First-principles data

| compound | space group | system | functional | remark | result |
|---|---|---|---|---|---|
| ordered Mg₀.₅Zn₀.₅O | P4̄m2 | -1% isotropic strain within the (100) plane | rigid-ion Morse (force field) | - | total energy per atom referenced to zero strain 1.476 meV atom⁻¹; average in-plane stress (σ_xx + σ_yy)/2 (tensile > 0) -1.966 GPa |
| ordered PbS₀.₅Se₀.₅ | P4/mmm | -1.2% isotropic strain within the (110) plane | PBEsol+SOC | - | total energy per atom referenced to zero strain 4.029 meV atom⁻¹; average in-plane stress (σ_xx + σ_yy)/2 (tensile > 0) -2.033 GPa |
| Mg₂Si | Fm3̄m | uniaxial strain ε = +1.2% along [111] | DFT-r2SCAN | - | total energy per atom referenced to zero strain 1.096 meV atom⁻¹; σ (uniaxial, tension positive) 1.377 GPa |
| rock-salt SrO | Fm-3m | +0.5% biaxial strain in the (111) plane | PET-MAD-S 1.6+D3(BJ) (machine-learned potential) | - | total energy per atom referenced to zero strain 0.423 meV atom⁻¹; average in-plane stress (σ_xx + σ_yy)/2 (tensile > 0) 0.850 GPa |
| fluorite CdF2 | Fm-3m | +2.4% biaxial strain in the (001) plane | MS2 | - | total energy per atom referenced to zero strain 8.360 meV atom⁻¹; average in-plane stress (σ_xx + σ_yy)/2 (tensile > 0) 4.536 GPa |
| MoTa₂W₂ | I4mm | +2% isotropic strain within the (001) plane | PET-OMat-S (machine-learned potential) | - | total energy per atom referenced to zero strain 15.74 meV atom⁻¹; average in-plane stress (σ_xx + σ_yy)/2 (tensile > 0) 7.397 GPa |
| ordered In₀.₅Al₀.₅P₀.₅As₀.₅ | Pmm2 | -0.5% isotropic strain within the (001) plane | PET-OMAD-S (machine-learned potential) | - | total energy per atom referenced to zero strain 0.341 meV atom⁻¹; average in-plane stress (σ_xx + σ_yy)/2 (tensile > 0) -0.458 GPa |
| N₂SiZn | P3m1 | -2% isotropic strain within the (0001) plane | PET-OMat-S (machine-learned potential) | - | total energy per atom referenced to zero strain 10.20 meV atom⁻¹; average in-plane stress (σ_xx + σ_yy)/2 (tensile > 0) -7.826 GPa |
| Ga₃Ni₂ | P3̄m1 | -1% isotropic strain within the (0001) plane | PET-OMAD-S (machine-learned potential) | - | total energy per atom referenced to zero strain 2.157 meV atom⁻¹; average in-plane stress (σ_xx + σ_yy)/2 (tensile > 0) -2.567 GPa |
| Al₂O₃ | R3m | +1.5% isotropic strain within the (0001) plane | rigid-ion Morse (force field) | - | total energy per atom referenced to zero strain 6.358 meV atom⁻¹; average in-plane stress (σ_xx + σ_yy)/2 (tensile > 0) 7.516 GPa |
| ordered Zr₀.₂₅Ti₀.₇₅Se₂ | P4̄m2 | -2% isotropic strain within the (100) plane | MACE-MPA-0 (machine-learned potential) | - | total energy per atom referenced to zero strain 3.430 meV atom⁻¹; average in-plane stress (σ_xx + σ_yy)/2 (tensile > 0) -1.247 GPa |
| BiMo₂O₆Tl | Pmm2 | under biaxial strain of +3% in the (100) plane, other dimensions fixed | r2SCAN+rVV10 | doubtful | total energy per atom referenced to zero strain 28.46 meV atom⁻¹ |